DFT results

Pb2Nb2O3(SeO3)4 in C2/c, No. 15 | PBE | cell volume V (92 atoms): 1524 Å³
Ba4SbAsBr2 in I-4m2, No. 119 | PBEsol | volume of the conventional unit cell (Z = 2): 620.5 Å³
Sc3AlN4 in R-3m, No. 166 | PBE | volume of the conventional unit cell (hexagonal axes): 257.6 Å³ | number of formula units Z: 3 | volume per atom: 10.73 Å³
Ta2NbCo9 in R3m, No. 160 | MACE-MPA-0 (machine-learned potential) | volume of the conventional unit cell (hexagonal axes, Z = 3): 438.8 Å³ | volume per atom: 12.19 Å³